[HSE12s] monoclinic MgAg2MnO4 in P2/m (remark: other calculations of this phase find no net moment): net moment per formula unit = 3.00 μB
[r2SCAN] Ca2Ge2O6(O2) in R3 (remark: the magnetic order is undecided): net moment per formula unit = 1.00 μB
[PBEsol] rhombohedral TiIn3O6 in R3: net moment per formula unit = 0.47 μB
[r2SCAN] ZnAl2SiN4 in Pmn21: net moment per formula unit = 0.00 μB
[r2SCAN+rVV10] rhombohedral WSeBr in R3m: net moment per formula unit = 0.00 μB
[PBE] monoclinic CuNbW2S6 in C2: net moment per formula unit = 0.00 μB
[r2SCAN] LaYN2 in Pnma: net moment per formula unit = 0.00 μB
[r2SCAN+rVV10] monoclinic KCo2TcS4 in Cm (remark: the magnetic order is undecided): net moment per formula unit = 2.0 μB
[PBEsol] trigonal Na3Li3ZnNi2O6 in P31m (remark: another spin order may be lower): net moment per formula unit = 4.00 μB
[r2SCAN] tetragonal Y2Ru3Ge5 in P4/mnc: net moment per formula unit = 0.00 μB
[r2SCAN+rVV10] orthorhombic ThOs2P2 in Pnma: net moment per formula unit = 0.00 μB
[r2SCAN+rVV10] tetragonal ZnCP2 in I-42d: net moment per formula unit = 0.00 μB
[WC] CoPtCu4 in R-3m (remark: another spin order may be lower): net moment per formula unit = 1.83 μB
[r2SCAN+rVV10] tetragonal Na5Sn2Bi in P4/mmm: net moment per formula unit = 0.00 μB
[r2SCAN] monoclinic lithium orthoantimonate in P2/c: net moment per formula unit = 0.00 μB
[r2SCAN] triclinic Ni8Pt6Cu in P-1: net moment per formula unit = 8.58 μB